{"formula": "Ba1 Cr1 F6 Li1", "sg": "P2_1/c", "xc": "r2SCAN+U", "mean Bader charge (Li) [e]": 0.91, "mean Bader charge (Ba) [e]": 1.77, "mean Bader charge (Cr) [e]": 2.05, "mean Bader charge (F) [e]": -0.79}